Simulation summary

| Formula | Symmetry | System | Functional | Remark | Substitutional energy [eV] |
|---|---|---|---|---|---|
| Cu3AsSe4 | I-42m | Ta substituting for Cu (site 2 of 2), 1 in 15 | DFT-PBEsol | - | -0.25 |
| Mg3HgSe4 | Pmn21 | Bi at the Hg position, 1-in-4 replacement | DFT-PBEsol | - | 1.21 |
| Al2PBi | I-42d | Ge substituting for P, 1 in 8 | DFT (r2SCAN) | - | 1.84 |
| Zr4GaSi | I422 | In at the Ga position, 1-in-4 replacement | MACE-MPA-0 (machine-learned potential) | - | 1.36 |
| Ta7Ni6 | R-3m | Nb substituting for Ta (15-fold site), 1 in 28 | hybrid DFT (HSE06) | - | 0.14 |
| ScZr2PdCu2Al3 | Amm2 | Au at the Pd position, 1-in-4 replacement | SOGGA | doubtful: it includes the strain energy of another functional's geometry | 0.45 |
| ferric titanate | C2/c | Ta at the Ti position, 1-in-4 replacement | TM | doubtful: it includes the strain energy of another functional's geometry | 0.58 |
| MnIr8 | I4/mmm | Fe at the Ir position (next to 10 Ir and 2 Mn), 1-in-24 replacement | PET-OMat-S (machine-learned potential) | - | 0.03 |